First-principles data

- Ba2WO5 in Pnma: r2SCAN formation energy -2.95 eV atom⁻¹
- Cs2BaF4 in Cmce: r2SCAN+rVV10 formation energy -3.40 eV atom⁻¹
- Sr3Ga2P4 in Pnnm: HSE06 formation energy -0.97 eV atom⁻¹
- RhPtBe2 in Fm-3m: r2SCAN formation energy -0.80 eV atom⁻¹
- MgCdZn2Te4 in P3m1, (2+2) SL: PET-OMAD-S (machine-learned potential) formation energy -0.48 eV atom⁻¹
- ThRhGe in Cmcm: r2SCAN formation energy -0.98 eV atom⁻¹
- V3O5(OH) in Cm: r2SCAN formation energy -2.41 eV atom⁻¹
- RbS in Immm: r2SCAN+rVV10 formation energy -1.09 eV atom⁻¹
- La2AuIn in P4/mmm: r2SCAN formation energy -0.73 eV atom⁻¹
- Tl4Sn3Se5 in P1: r2SCAN+rVV10 formation energy -0.42 eV atom⁻¹
- Y2ScGa6 in P6/mmm: r2SCAN formation energy -0.70 eV atom⁻¹
- BiTe2 in P-3m1: r2SCAN formation energy -0.09 eV atom⁻¹